DFT results

[r2SCAN] La2Rh4GeSi3 (space group P-4m2): nearest-neighbour bond length d(Rh–Si) = 2.44 angstrom, nearest-neighbour bond length d(Rh–Ge) = 2.48 angstrom, nearest-neighbour bond length d(La–Rh) = 3.20 angstrom
[r2SCAN] intermetallic LaMg₃Cu (space group #11): nearest-neighbour bond length d(Mg–Cu) = 2.71 angstrom, nearest-neighbour bond length d(La–Cu) = 3.04 angstrom
[r2SCAN] intermetallic Cr₈Fe (space group #139): Cr–Cr nearest-neighbor distance = 2.53 angstrom, nearest-neighbour bond length d(Cr–Fe) = 2.53 angstrom
[r2SCAN] NaNp2F8 (space group P-1): nearest-neighbour bond length d(Np–F) = 2.28 angstrom, nearest-neighbour bond length d(Na–F) = 2.31 angstrom
[r2SCAN] intermetallic Mg₅Ag₅Ga₂ (space group #12): Ga–Ga nearest-neighbor distance = 2.76 angstrom, nearest-neighbour bond length d(Mg–Ag) = 2.81 angstrom
[r2SCAN] CeBi2Cu2O4S2 (space group I4/mmm): nearest-neighbour bond length d(Bi–O) = 2.29 angstrom, nearest-neighbour bond length d(Ce–O) = 2.38 angstrom, nearest-neighbour bond length d(Cu–S) = 2.38 angstrom
[r2SCAN] intermetallic La₆ZnAl₅ (space group #65): nearest-neighbour bond length d(La–Zn) = 3.27 angstrom, nearest-neighbour bond length d(La–Al) = 3.28 angstrom
[r2SCAN] intermetallic Ta₂AuAl₃ (space group #194): Al–Al nearest-neighbor distance = 2.50 angstrom, nearest-neighbour bond length d(Au–Al) = 2.56 angstrom, Ta–Ta nearest-neighbor distance = 2.89 angstrom
[r2SCAN] Np₂Se (neptunium selenide) (space group #164): Np–Np nearest-neighbor distance = 2.46 angstrom, nearest-neighbour bond length d(Np–Se) = 2.90 angstrom
[r²SCAN+rVV10] PdN₂F₂ (space group #12): N–N nearest-neighbor distance = 1.09 angstrom, nearest-neighbour bond length d(Pd–F) = 2.00 angstrom
[r²SCAN+U+rVV10] Co₂NpBr₈ (cobalt neptunium bromide) (space group #12): nearest-neighbour bond length d(Co–Br) = 2.31 angstrom, nearest-neighbour bond length d(Np–Br) = 2.78 angstrom
[r²SCAN+U] K₂PuTa₂O₇ (potassium plutonium tantalum oxide) (space group #139): nearest-neighbour bond length d(Ta–O) = 1.85 angstrom, nearest-neighbour bond length d(Pu–O) = 2.71 angstrom, nearest-neighbour bond length d(K–O) = 2.72 angstrom